Computed values

Co₂NiPdN (P4/mmm) | r²SCAN | λ_dip (reflectance) 400 nm | dip reflectivity R_dip 39 %
YRh₂Ga₃ (P6/mmm) | r²SCAN | λ_dip (reflectance) 610 nm | dip reflectivity R_dip 40 %